We ran PBE0 on a N-on-O substitution paired with an In-on-Ga substitution in monoclinic gallium sesquioxide and found that its charge-state transition level (0/+) referenced to the VBM is 2.00 eV and its charge-state transition level (-/0) referenced to the VBM is 2.80 eV.
When a Mg-on-Sc substitution in scandium sesquiselenide (space group No. 12) (Wyckoff 2d, x = 0, y = 0.5, z = 0.5) is calculated with r2SCAN with HSE06 band edges, the charge-state transition level (-/0) referenced to the VBM is 0.01 eV and the charge-state transition level (-/0) under the CBM is 1.39 eV.
We ran r2SCAN+rVV10 with HSE06 band edges on Al on Zn's site in MgZnSe2 (space group I-42d) and found that its charge-state transition level (0/+) referenced to the VBM is 3.02 eV and its charge-state transition level (0/+) under the CBM is 0.04 eV.
When a Cl-on-O substitution in In$_{4}$Sn$_{3}$O$_{12}$ (space group No. 1) (Wyckoff site 1a, x = 0.48, y = 0.63, z = 0.17) is calculated with r2SCAN with HSE06 band edges (remark: further charges may be stable), the charge-state transition level (0/+) referenced to the VBM is 2.74 eV and the charge-state transition level (0/+) under the CBM is 0.01 eV.
When a Se interstitial in Mg$_{3}$ZnSe$_{4}$ (space group No. 215) is calculated with r2SCAN+rVV10 with HSE06 band edges, the charge-state transition level (+/2+) referenced to the VBM is 0.06 eV, the charge-state transition level (+/2+) under the CBM is 3.18 eV, the charge-state transition level (0/+) referenced to the VBM is 0.47 eV, the charge-state transition level (0/+) under the CBM is 2.78 eV, the charge-state transition level (2-/0) referenced to the VBM is 2.60 eV and the charge-state transition level (2-/0) under the CBM is 0.65 eV.
When a N-on-O substitution in tungsten tetrabromide oxide (space group No. 79) is calculated with DD-RSH-CAM (remark: further charges may be stable), the charge-state transition level (-/0) referenced to the VBM is 1.11 eV and the charge-state transition level (-/0) under the CBM is 1.17 eV.
When a H interstitial defect in orthorhombic zinc germanium dinitride is calculated with r2SCAN with HSE06 band edges, the charge-state transition level (-/+) referenced to the VBM is 3.01 eV and the charge-state transition level (-/+) under the CBM is 0.24 eV.
When a Cr-on-Mg substitution in Mg$_{2}$Mo$_{3}$O$_{8}$ (space group No. 186) (Wyck. 2b, frac. coords. 1/3 2/3 0) is calculated with r2SCAN with HSE06 band edges (remark: further charges may be stable), the charge-state transition level (2+/3+) referenced to the VBM is 0.57 eV, the charge-state transition level (2+/3+) under the CBM is 1.33 eV, the charge-state transition level (+/2+) referenced to the VBM is 0.76 eV, the charge-state transition level (+/2+) under the CBM is 1.15 eV, the charge-state transition level (0/+) referenced to the VBM is 1.27 eV and the charge-state transition level (0/+) under the CBM is 0.63 eV.
We ran r2SCAN with HSE06 band edges on a N-on-O substitution in ZrSi$_{2}$O$_{6}$ (space group No. 15) (8f site at (0.12, 0.06, 0.64)) and found that its charge-state transition level (0/+) referenced to the VBM is 1.12 eV, its charge-state transition level (0/+) under the CBM is 5.66 eV, its charge-state transition level (-/0) referenced to the VBM is 2.65 eV and its charge-state transition level (-/0) under the CBM is 4.14 eV.
When a Sb monovacancy in Ba$_{4}$RhSbO$_{8}$ (space group No. 65) is calculated with DD-RSH-CAM (remark: further charges may be stable), the charge-state transition level (5-/-) referenced to the VBM is 2.28 eV and the charge-state transition level (5-/-) under the CBM is 1.09 eV.
When an Al monovacancy in GaAl$_{2}$Sb$_{3}$ (space group No. 9) (Wyckoff site 4a, x = 0.0, y = 0.42, z = 1.0) is calculated with HSE (remark: further charges may be stable), the charge-state transition level (-/+) referenced to the VBM is 0.21 eV and the charge-state transition level (-/+) under the CBM is 1.37 eV.
We ran r²SCAN on a Nb-on-Hf substitution paired with a C-on-O substitution in monoclinic hafnium(IV) oxide and found that its charge-state transition level (3+/4+) referenced to the VBM is 1.54 eV, its charge-state transition level (2+/3+) referenced to the VBM is 1.59 eV, its charge-state transition level (-/2+) referenced to the VBM is 1.87 eV, its charge-state transition level (2-/-) referenced to the VBM is 4.27 eV and its charge-state transition level (3-/2-) referenced to the VBM is 4.69 eV.